DFT results

| Compound | Symmetry | Method | Result |
|---|---|---|---|
| In₁₉As₁₄Te₇ | P31m | r2SCAN+rVV10 | cell volume V 1225 Å³; number of formula units Z 1 |
| half-Heusler BiPdLa | - | PET-OMAD-S (machine-learned potential) | unit cell volume (Z = 4) 323.2 Å³; volume per atom 26.94 Å³ |
| Nb₂Te₄O₁₃ | P-1 | r²SCAN | volume of the conventional unit cell 1118 Å³; number of atoms in the cell 76 |
| Zr3Nb3Sn2Pb | P-62m | PET-OMat-S (machine-learned potential) | cell volume V (Z = 1) 195.7 Å³; volume per atom 21.74 Å³ |
| Pt₃ZrSe₆Te₂ | P3m1 | r2SCAN+rVV10 | unit cell volume 280.8 Å³; number of formula units Z 1 |
| PdSiS₃ | C2/m | r²SCAN | unit cell volume 510.8 Å³; number of formula units Z 4 |
| Sn₂Ru | I4/mcm | PET-OMat-S (machine-learned potential) | unit cell volume 241.1 Å³; number of formula units Z 4; volume per atom 20.09 Å³ |
| MnHgCl₄ | P2/m | r2SCAN+rVV10 | unit cell volume (Z = 1) 144.5 Å³ |
| InAgRb₂F₆ | Fm-3m | PBEsol | cell volume V 706.3 Å³; number of atoms in the cell 40; volume per atom 17.66 Å³ |
| Ga₄Y | Imma | PBEsol | cell volume V 365.5 Å³; number of atoms in the cell 20 |
| InGa3Sb4 | Pmm2 | r²SCAN | unit cell volume 243.0 Å³; number of atoms in the cell 8 |
| AlInS₃ | Cc | HSE06 | unit cell volume 500.0 Å³; number of atoms in the cell 20; volume per atom 25.00 Å³ |
| In3P2As | I-4m2 | PBEsol | unit cell volume (12 atoms) 315.4 Å³; volume per atom 26.29 Å³ |
| Ru2Te | P63/mmc | HSE06 | volume of the unit cell (6 atoms) 103.4 Å³ |
| Sn₂Au₃Co₃ | Pm | PBEsol | unit cell volume (Z = 1) 124.5 Å³; volume per atom 15.57 Å³ |
| PtPbSe | P2₁3 | r²SCAN | conventional cell volume 266.3 Å³; number of formula units Z 4 |